DFT results

monoclinic Pd6Mn5Ge (C2/m)
functional: r2SCAN
mean Bader charge (Mn): 0.81 e
mean Bader charge (Pd): -0.69 e
mean Bader charge (Ge): 0.13 e

monoclinic PdP4 (P21/c)
functional: r2SCAN
mean Bader charge (Pd): 0.05 e
mean Bader charge (P): -0.01 e

monoclinic Ag2Ca6Sr (C2/m)
functional: r2SCAN
mean Bader charge (Sr): 0.87 e
mean Bader charge (Ca): 0.83 e

D0a Pt3Nb
functional: r2SCAN
mean Bader charge (Nb): 1.71 e
mean Bader charge (Pt): -0.57 e

monoclinic PtIr2Ge4 (C2/m)
functional: r2SCAN
mean Bader charge (Ir): -0.74 e
mean Bader charge (Pt): -0.80 e
mean Bader charge (Ge): 0.57 e

monoclinic Bi5O7F (C2/m)
functional: r2SCAN+rVV10
mean Bader charge (Bi): 1.90 e
mean Bader charge (O): -1.24 e
mean Bader charge (F): -0.85 e

monoclinic C12H18N4Se2 (C2/c)
functional: r2SCAN+rVV10
mean Bader charge (C): 0.37 e
mean Bader charge (H): 0.07 e
mean Bader charge (N): -1.32 e
mean Bader charge (Se): -0.23 e

LiGdSe2 (R-3m)
functional: r2SCAN
mean Bader charge (Li): 0.91 e
mean Bader charge (Gd): 1.86 e
mean Bader charge (Se): -1.38 e

monoclinic GaCo4Y4 (C2/m)
functional: r2SCAN
mean Bader charge (Y): 1.47 e
mean Bader charge (Co): -1.29 e
mean Bader charge (Ga): -0.74 e

tetragonal CuFr3Cl5 (I4/mcm)
functional: r2SCAN+rVV10
mean Bader charge (Fr): 0.88 e
mean Bader charge (Cu): 0.96 e
mean Bader charge (Cl): -0.72 e

Sb2XeF14 (P-1)
functional: r2SCAN+rVV10
mean Bader charge (Sb): 3.40 e
mean Bader charge (Xe): 2.39 e
mean Bader charge (F): -0.66 e

hexagonal Pd12Sr2Ge7 (P-6)
functional: r2SCAN
mean Bader charge (Sr): 1.38 e
mean Bader charge (Pd): -0.35 e
mean Bader charge (Ge): 0.21 e

tetragonal Ni2FeCr (I-4m2)
functional: r2SCAN
mean Bader charge (Cr): 0.72 e
mean Bader charge (Fe): 0.17 e
mean Bader charge (Ni): -0.45 e

triclinic C7H7NO5S (P-1)
functional: r2SCAN+rVV10
mean Bader charge (C): 0.07 e
mean Bader charge (H): 0.13 e
mean Bader charge (O): -0.99 e
mean Bader charge (N): 0.37 e
mean Bader charge (S): 3.19 e

orthorhombic Al10Rh2Mg (Cmcm)
functional: r2SCAN
mean Bader charge (Mg): 1.62 e
mean Bader charge (Rh): -4.92 e
mean Bader charge (Al): 0.82 e

Cs2RbIrO4 (I-4m2)
functional: r2SCAN
mean Bader charge (Cs): 0.85 e
mean Bader charge (Rb): 0.87 e
mean Bader charge (Ir): 1.61 e
mean Bader charge (O): -1.05 e

tetragonal GaIn4Zn3Sr2 (P-4m2)
functional: r2SCAN
mean Bader charge (Sr): 1.38 e
mean Bader charge (Zn): -0.36 e
mean Bader charge (In): -0.34 e
mean Bader charge (Ga): -0.33 e

tetragonal Ir3MgSr2As4 (P-4m2)
functional: r2SCAN
mean Bader charge (Sr): 1.40 e
mean Bader charge (Mg): 1.61 e
mean Bader charge (Ir): -0.83 e
mean Bader charge (As): -0.48 e

Mg2Cu3Al (P63/mmc)
functional: r2SCAN
mean Bader charge (Mg): 1.57 e
mean Bader charge (Cu): -1.29 e
mean Bader charge (Al): 0.74 e

TaMn3 (R-3m)
functional: r2SCAN
mean Bader charge (Ta): 0.77 e
mean Bader charge (Mn): -0.26 e

SrCeAgSe3 (Cmcm)
functional: r2SCAN+rVV10
mean Bader charge (Ag): 0.11 e
mean Bader charge (Sr): 1.54 e
mean Bader charge (Ce): 1.78 e
mean Bader charge (Se): -1.14 e

C28H26N4S4 (P-1)
functional: r2SCAN+rVV10
mean Bader charge (C): 0.12 e
mean Bader charge (H): 0.00 e
mean Bader charge (N): -1.24 e
mean Bader charge (S): 0.36 e

hexagonal Hg3Ho (P63/mmc)
functional: r2SCAN
mean Bader charge (Ho): 1.65 e
mean Bader charge (Hg): -0.55 e

trigonal AlCoFe7Nb3 (P3m1)
functional: r2SCAN
mean Bader charge (Nb): 0.87 e
mean Bader charge (Fe): -0.41 e
mean Bader charge (Co): -0.71 e
mean Bader charge (Al): 0.95 e

orthorhombic Ta2Ti3B6 (Cmmm)
functional: r2SCAN
mean Bader charge (Ti): 1.45 e
mean Bader charge (Ta): 0.98 e
mean Bader charge (B): -1.05 e

orthorhombic Bi2AlNaK2 (Ibam)
functional: r2SCAN+rVV10
mean Bader charge (K): 0.75 e
mean Bader charge (Na): 0.78 e
mean Bader charge (Al): 1.29 e
mean Bader charge (Bi): -1.79 e

rippite (NbKSi2O7)
functional: r2SCAN
mean Bader charge (K): 0.89 e
mean Bader charge (Nb): 2.94 e
mean Bader charge (Si): 3.35 e
mean Bader charge (O): -1.50 e

orthorhombic CdNaK2Br5 (Cmc21)
functional: r2SCAN+rVV10
mean Bader charge (K): 0.85 e
mean Bader charge (Na): 0.87 e
mean Bader charge (Cd): 1.04 e
mean Bader charge (Br): -0.72 e

cubic PbCa3 (Pm-3m)
functional: r2SCAN
mean Bader charge (Ca): 1.16 e
mean Bader charge (Pb): -2.59 e

triclinic Al2Ga5Mg2 (P-1)
functional: r2SCAN
mean Bader charge (Mg): 1.50 e
mean Bader charge (Ga): -0.87 e
mean Bader charge (Al): 0.68 e

triclinic TaRbH2Cl8 (P-1)
functional: r2SCAN+rVV10
mean Bader charge (Rb): 0.90 e
mean Bader charge (Ta): 2.63 e
mean Bader charge (H): 0.37 e
mean Bader charge (Cl): -0.53 e

cubic AlGa3Ni9Mn3 (Pm-3m)
functional: r2SCAN
mean Bader charge (Mn): 0.64 e
mean Bader charge (Ni): -0.49 e
mean Bader charge (Ga): 0.27 e
mean Bader charge (Al): 1.72 e